[vdW-DF-cx] orthorhombic silicon disulfide (Ibam, No. 72): unit cell volume (12 atoms) = 291.1 Å³
[r²SCAN+D4] tungsten ditelluride (WTe₂) (Pnma, No. 62): cell volume (12 atoms) = 318.7 Å³
[GGA-PBE] klockmannite copper(II) selenide (P6₃/mmc, No. 194): unit cell volume = 250.6 Å³, number of formula units Z = 6, volume per atom = 20.88 Å³
[DFT-LDA] Ce₃Sn (Pm3̄m, No. 221): volume of the unit cell (Z = 1) = 99.24 Å³
[r2SCAN meta-GGA] ZnNiO₃ (R3̄, No. 148): unit cell volume (hexagonal axes, Z = 6) = 280.8 Å³, volume per atom = 9.360 Å³
[r²SCAN+rVV10] Rb₂(O₂)Br₂ (P3̄m1, No. 164): volume of the unit cell (6 atoms) = 201.1 Å³
[vdW-DF2] ScNi₃B₂ (P6/mmm, No. 191): cell volume = 67.06 Å³, number of atoms in the cell = 6
[BEEF-vdW] anti-CdI2-type dititanium oxide: unit cell volume (3 atoms) = 37.11 Å³, volume per atom = 12.37 Å³
[DFT-LDA] CoNiGeSi (P4mm, No. 99): cell volume V = 46.32 Å³, number of atoms in the cell = 4
[r2SCAN meta-GGA] GaAl₂N₂P (Cm, No. 8): cell volume V (12 atoms) = 160.9 Å³
[r²SCAN+SOC] D019 MgCd₃: unit cell volume = 168.0 Å³, number of atoms in the cell = 8
[r2SCAN meta-GGA] Co₁₃Ni₂ (P1̄, No. 2): cell volume = 164.2 Å³, number of formula units Z = 1, volume per atom = 10.95 Å³
[optB88-vdW] Ni2NbAl (Fm-3m): unit-cell volume = 214.9 Å³, number of formula units Z = 4
[r2SCAN meta-GGA] DyLuS3 (Pnma): conventional cell volume (20 atoms) = 415.6 Å³
[HISS] HfTiZr₈In₂ (C2/m, No. 12): unit cell volume = 538.7 Å³, number of formula units Z = 2
[r2SCAN meta-GGA] Tl₂Pd₃PtS₆ (P3̄m1, No. 164): unit cell volume = 265.0 Å³, number of atoms in the cell = 12
[r²SCAN+U+rVV10] Ra₂VBr₆ (P2₁/c, No. 14): cell volume V (Z = 2) = 593.3 Å³
[r2SCAN meta-GGA] CsCdAlP₂ (C2/m, No. 12): unit cell volume (20 atoms) = 568.6 Å³
[HSE06 hybrid DFT] TaWMoN₃ (R3, No. 146): conventional cell volume (hexagonal axes) = 183.4 Å³, number of formula units Z = 3
[r2SCAN meta-GGA] RhIrO₄ (P2₁/c, No. 14): unit-cell volume (12 atoms) = 126.0 Å³
[GGA-PBE] 19H-silicon carbide: conventional cell volume = 398.8 Å³, number of atoms in the cell = 38
[r2SCAN meta-GGA] B₄P₂AsSb (P4̄m2, No. 115): cell volume V = 109.0 Å³, number of atoms in the cell = 8
[MACE-MPA-0 (machine-learned potential)] BaCaTi2O6 (Pmm2): unit cell volume = 126.9 Å³, number of atoms in the cell = 10, volume per atom = 12.69 Å³
[GGA-PBEsol] PbSiC₂ (P3m1, No. 156): unit-cell volume (4 atoms) = 55.80 Å³, volume per atom = 13.95 Å³
[r²SCAN+D3(BJ)] WPtS₂Te₂ (P6̄m2, No. 187): volume of the conventional unit cell = 132.0 Å³, number of formula units Z = 1, volume per atom = 21.99 Å³
[GGA-PBE] MgBe (Pmma, No. 51): conventional cell volume = 59.33 Å³, number of formula units Z = 2
[HSE06 hybrid DFT] Hf4NbMoC6 (C2/m): unit-cell volume (24 atoms) = 282.1 Å³
[r²SCAN+SOC] PtPdAgGa (P4mm, No. 99): volume of the unit cell = 61.08 Å³, number of atoms in the cell = 4
[GGA-PBEsol] InAl₃P₂As₂ (P4̄m2, No. 115): conventional cell volume = 182.4 Å³, number of formula units Z = 1, volume per atom = 22.81 Å³
[r²SCAN+D3(BJ)] GaAlS₂ (P6̄m2, No. 187): unit cell volume = 172.3 Å³, number of atoms in the cell = 8
[HSE06 hybrid DFT] Sc₂Ti₂O₇ (Fd3̄m, No. 227): cell volume = 934.6 Å³, number of formula units Z = 8
[r²SCAN+D3(BJ)] BiSb3Se4Te2 (Pm): conventional cell volume = 295.5 Å³, number of formula units Z = 1